DFT results

Hg5SeS4 [P3m1]
functional: r2SCAN with spin–orbit coupling
remark: The undoped crystal's own electrons and holes change the coefficient by 10 μV/K or more up to 10¹⁹ per cm³ at 300 K, up to 10²⁰ at 600 K and up to 10²⁰ at 900 K, and the second set's often at heavier doping and lower temperature too. Those values, of which some even have their sign reversed, hang on the gap, and on giving electrons and holes the same relaxation time. r2SCAN can close a real gap
undoped Seebeck coefficient (a, 300 K): -99 μV/K
undoped Seebeck coefficient (a, 600 K): -77 μV/K
undoped Seebeck coefficient (a, 900 K): -65 μV/K